Formula  Symmetry  Functional  Result
DyMo6S8 Chevrel phase  -  r²SCAN  mean Bader charge on dysprosium atoms 2.01 e; mean Bader charge on molybdenum atoms 0.98 e; mean Bader charge on sulfur atoms -0.99 e
CaHgGa2Cl8  R-3  r2SCAN+rVV10  mean Bader charge on calcium atoms 1.62 e; mean Bader charge on mercury atoms 0.02 e; mean Bader charge on gallium atoms 1.67 e; mean Bader charge on chlorine atoms -0.62 e
Tl2AgLuCl6  P-1  r2SCAN+rVV10  mean Bader charge on thallium atoms 0.79 e; mean Bader charge on silver atoms 0.65 e; mean Bader charge on lutetium atoms 2.12 e; mean Bader charge on chlorine atoms -0.73 e
Li5URh6  Cmmm  r²SCAN  mean Bader charge on lithium atoms 0.84 e; mean Bader charge on uranium atoms 1.10 e; mean Bader charge on rhodium atoms -0.88 e